First-principles data

crystal  symmetry  system  functional  remark  result
Zr3O3N2  Cmc21  -  GW (G₀W₀@r2SCAN)  -  theoretical least direct gap 4.45 eV; quasiparticle weight at valence top 0.77; quasiparticle weight at conduction bottom 0.79; theoretical band gap with spin-orbit coupling 4.37 eV; theoretical least direct gap with spin-orbit coupling 4.45 eV
Bi2Rb  Fd-3m  -  optB88-vdW  doubtful: the k-mesh, or the interpolation on it, may be too coarse  density of states within about 0.4 eV of the Fermi level 0.300 states/eV per atom
Ta3LaO9  P2_1/m  -  r2SCAN  -  electron mass (along b) 0.53 m_e; electron mass (at 18° from c) 0.95 m_e; electron mass (at 18° from the normal to the bc plane) 2.2 m_e
TaAgCa2O6  P2_1/m  conduction-band electrons  HSE06 + spin-orbit coupling  -  Seebeck coefficient at 900 K (doping 1e+18 per cm³) -716 μV/K; Seebeck coefficient at 900 K (doping 1e+19 per cm³) -519 μV/K; Seebeck coefficient at 900 K (doping 1e+20 per cm³) -323 μV/K; Seebeck coefficient at 900 K (doping 1e+21 per cm³) -143 μV/K
Nb2Ba2O7  Cmc2_1  -  HSE06  -  theoretical least direct gap 4.58 eV; theoretical band gap with spin-orbit coupling 4.25 eV
non-crystalline 26.6Ta2O5·35.1HfO2·35.1ZrO2·3.2Al2O3  -  -  r2SCAN+rVV10  a learned potential made the glass; this method failed its lab check; its conductivities tend to be low  Allen-Feldman thermal conductivity (600 K) 0.990 W/(m K)
Al2CaSr5O8F2  Fmm2  Cl-on-O substitution, lattice site 16e (0.14, 0.15, 0.83), growth environment where the defect forms most readily  r2SCAN with HSE06 band edges  -  formation energy with Fermi level in mid gap 1.76 eV
Ho2HgO4  C2/m  -  r2SCAN  -  strongest infrared line 294 cm-1; strongest infrared line's intensity 1017 km/mol; total infrared intensity 4663 km/mol; highest polar longitudinal frequency 723 cm-1
Al4Mg2Si5O18  Cccm  F-on-O substitution, at fractional coordinates (0.25, 0.54, 0), position 8l  HSE06  -  transition level above valence band (+1/-1) 5.14 eV; transition level below conduction band (+1/-1) 1.59 eV
PdAc3O6  P-1  -  r2SCAN  -  energy above hull 27 meV/atom; cohesive energy 6.04 eV/atom; density 8.72 g/cm³; formation energy with spin-orbit coupling -2.863 eV/atom
Y2SrO4  Fd-3m  temperature: 300 K  r2SCAN  -  cubic forces at classical thermal displacements percent of harmonic 15; four phonon percent of heat carrying phonons scattering 3; tunnelling percent of conductivity 4
Nb10Si6C  P-31m  -  r2SCAN  -  superconducting gap 0.20 meV; gap spread 31 %; London penetration depth 71 nm; coherence length 260 nm; Sommerfeld coefficient with phonon enhancement 29 mJ/(K² mol of formula units); states of both spins at Fermi level 0.49 per eV per atom
LaYAgZn  F-43m  -  r2SCAN  -  permittivity at 633 nm (ε1) -3.1; permittivity at 633 nm (ε2) 12
Hf3RhS6  R-3  -  r2SCAN  -  shear modulus 45.8 GPa; Young's modulus 113 GPa; Poisson ratio 0.23; density 7.03 g/cm³; hydrostatic bulk modulus 70.6 GPa; universal anisotropy index 0.31
ZnSnVF6  P-31c  -  r2SCAN + spin-orbit coupling  -  magnetic anisotropy energy 0.010 meV per magnetic atom; spin magnetisation 0.27 T
Sc10Sn4N3  I4/mmm  -  r2SCAN  -  theoretical band gap 0.00 eV
Rb2CdSe2O6  R-3m  vacant O site, optimal growth conditions for forming the defect  r2SCAN with HSE06 band edges  -  formation energy with Fermi level at valence band top (charge +2) -1.75 eV; formation energy with Fermi level at valence band top (charge +1) -0.85 eV; formation energy with Fermi level at valence band top (charge 0) 1.43 eV; formation energy with Fermi level at valence band top (charge -1) 6.09 eV; formation energy with Fermi level at valence band top (charge -2) 10.78 eV
perovskite MgNaF3  Pnma  -  r2SCAN  -  mean Bader basin volume (Na) 8.0 Å³; mean Bader basin volume (Mg) 4.4 Å³; mean Bader basin volume (F) 14.4 Å³
Sc2Ni3Si  P63/mmc  -  r2SCAN  -  reflectance (450 nm) 53 %; reflectance (550 nm) 55 %; reflectance (633 nm) 55 %; reflectance (650 nm) 57 %
Pb5S2I6  C2/m  -  HSE06  -  electronic permittivity 6.80; refractive index 2.61; birefringence 0.186; reflectance below the gap 0.199; electronic polarisability 73.1 Å³ per formula unit
V3CrZn2O8  R-3  -  r2SCAN+U  -  electrons per atom (filled shells, O 2p) 5.1; band centre from the valence band top (filled shells, O 2p) -4.71 eV
RbNiRhF6  P312  -  r2SCAN+U  -  energy above hull 5 meV/atom; density 4.01 g/cm³
La8Sb3As3  C2  -  r2SCAN+rVV10  -  nearest neighbours (La–As) 3.01 Å; nearest neighbours (La–Sb) 3.19 Å
Pt2BaAs2  P2_1/m  -  r2SCAN  -  density 10.6 g/cm³